Q: What does HSE06 give for Ru_Ti^{0} in Ti2RuB2 [P4/mbm] (30-atom host supercell)?
A: The density of states N(E) averaged over approximately EF ± 0.4 eV is 0.251 states/eV per atom.

Task: estimate the r2SCAN result for Fr3Al2H9 [P63/mmc].
Answer: formation enthalpy -0.30 eV atom⁻¹

As measured, ScAlO3 (Pnma) has a shear modulus of 140 GPa (perovskite, isotropic aggregate).
Task: estimate the r2SCAN0 result for orthorhombic perovskite scandium aluminate.
Answer: effective isotropic shear modulus μ 141 GPa, E_iso 355 GPa, aggregate Poisson's ratio 0.256, c11 490 GPa, c12 168 GPa and c13 147 GPa

Task: estimate the r2SCAN result for TaRuRhGe [I-4m2].
Answer: spectral position of the reflectivity minimum 490 nm and reflectivity at the dip 52 %

Q: What does strained cells' levels (r2SCAN, without spin-orbit coupling) give for Bi4Te3S3 [R3m]?
A: The deformation potential constant for holes is 5.1 eV.

Task: estimate the r2SCAN result for Ti5Al3 [Cmmm].
Answer: orbital-resolved DOS at EF for Ti 3d (eV⁻¹ per Ti atom) 0.92 and orbital-resolved DOS at EF for Al 3p (eV⁻¹ per Al atom) 0.15

Q: What does Boltzmann equation in r2SCAN give for Hg4ZnS5 [R3m]?
A: The mean fractional phonon linewidth at T = 300 K from r²SCAN Boltzmann transport calculations is 11.14 %.

Task: estimate the r2SCAN result for Sc2MgHf [R-3m] (remark: metallic, and in good metals electrons carry most of the heat).
Answer: K/G 1.70, longitudinal speed of sound 4.61 km/s, shear wave velocity 2.65 km/s, average acoustic velocity 2.94 km/s, θ_Debye 305 K and minimum lattice thermal conductivity κ_min 0.67 W/(m·K)

Q: What does r2SCAN give for YPdF6 [P-1]?
A: The energy above the hull (EAH) is 108 meV atom⁻¹, the E_coh per atom is 4.56 eV atom⁻¹ and the density ρ is 4.33 g/cm3.

Task: estimate the PBEsol+SOC result for PtPd3Co4 [I4/mmm].
Answer: net magnetic moment μ 1.09 μ_B/atom

Task: estimate the r2SCAN result for Sr3In2Ga4 [C2/m].
Answer: K0 42 GPa

Task: estimate the r2SCAN+rVV10 result for MAX-phase Ti2AlN(0001) on orthorhombic Ba3P4(010) (remark: this method failed a lab check: work of separation).
Answer: ideal work of separation (W_sep) 2.75 J/m^2

Q: What does r2SCAN+rVV10 give for the (013) surface of DySI [Pmmn] (ending in I over S and Dy)?
A: The γ_surf is 0.28 J/m^2.

Q: What does r2SCANh give for SmBiW2O9 [Pnma] (remark: 4f levels left out)?
A: The calculated minimum direct band gap is 4.45 eV.

Q: What does PBEsol give for Y2CrCo2Al [C2/m]?
A: The density ρ is 6.449 g/cm3, the avg. NN distance rNN is 2.644 Å, the unit-cell parameter a is 8.591 Å, the cell parameter along the b axis is 5.316 Å, the lattice parameter c is 5.247 Å and the conventional unit cell angle β is 126.4 deg.

Task: estimate the r2SCAN result for Mn4Ni2GeSi [P-4m2].
Answer: average Bader volume of Mn 11.1 Å³, average Bader volume of Ni 12.4 Å³, average Bader volume of Ge 16.1 Å³ and average Bader volume of Si 14.5 Å³